{"formula": "Ag₂KRbBr₄", "sg": "I222", "xc": "r2SCAN+rVV10", "mean Bader charge (Rb) [e]": 0.84, "mean Bader charge (K) [e]": 0.85, "mean Bader charge (Ag) [e]": 0.42, "mean Bader charge (Br) [e]": -0.63}
{"formula": "lutetium sulfide", "sg": "Fddd", "xc": "WC", "theoretical smallest direct gap [eV]": 1.569}
{"formula": "ThBa₃Se₅S₂", "sg": "Imm2", "case": "Cl_S", "xc": "r2SCAN+rVV10 with HSE06 band edges", "zero phonon line (electron capture at charge 0) [eV]": 1.62, "relaxation energy (electron capture at charge 0) [eV]": 0.63, "mean phonon energy (electron capture at charge 0) [meV]": 21, "lower bound on the Huang Rhys factor (electron capture at charge 0)": 30.1, "classical barrier to nonradiative capture (electron capture at charge 0) [eV]": 0.39, "emission peak if radiative (electron capture at charge 0) [eV]": 0.99}
{"formula": "CuCr₂V", "sg": "P2₁/m", "xc": "r²SCAN", "largest atomic moment [μB]": 2.49, "magnetisation [T]": 0.00, "size of the spin polarisation at Fermi level [%]": 0.00, "lead of parallel spins over the best other order [meV per magnetic atom]": -194}